{"compound": "BaSrMgB2S6", "space_group": "Cm", "system": "-1% biaxial strain in the (100) plane", "method": "DFT-HSE06", "computed bandgap [eV]": 2.57}
{"compound": "Pu2GaKCl8", "space_group": "P2/m", "method": "r2SCAN+U", "computed bandgap [eV]": 1.98}
{"compound": "alpha′-Ag3In", "space_group": "Pm-3m", "system": "+1.12% shear strain between [001] and [110]", "method": "DFT (LDA)", "computed bandgap [eV]": 0.00}
{"compound": "MgSc2N", "space_group": "P63/mmc", "system": "-1.5% biaxial strain in the (0001) plane", "method": "DFT-HSE06", "computed bandgap [eV]": 0.00}